First-principles data

| Crystal | Symmetry | Method | Calculated whole band gap of the insulating spin [eV] |
|---|---|---|---|
| U2MnK2Te6 | C2/m | r2SCAN+rVV10 | 1.95 |
| K2NaMgF6 | Fm-3m | r2SCAN | 8.42 |
| Cs4CmO5 | I4 | r2SCAN | 3.34 |
| CrCu2O4 | Fd-3m | r2SCAN+U | 2.89 |
| ordered RbMg0.5Zn1.5F6 | R-3m | r2SCAN | 6.39 |